First-principles data

hexagonal BeKH₃ in P6₃/mmc, temperature: 300 / r2SCAN / lattice thermal conductivity in its best direction at 300 K by the Boltzmann equation in r2SCAN 16.16 W/(m K) / mean lattice thermal conductivity with one isotope of each element at 300 K by the Boltzmann equation in r2SCAN 9.89 W/(m K) / share of the heat-carrying phonons' scattering that is by four-phonon collisions at 300 K by the Boltzmann equation in r2SCAN 18.0 % / free path beyond which half of the heat is carried at 300 K by the Boltzmann equation in r2SCAN 21.2 nm / lattice thermal conductivity along a at 300 K by the Boltzmann equation in r2SCAN 6.60 W/(m K) / lattice thermal conductivity along b at 300 K by the Boltzmann equation in r2SCAN 6.60 W/(m K)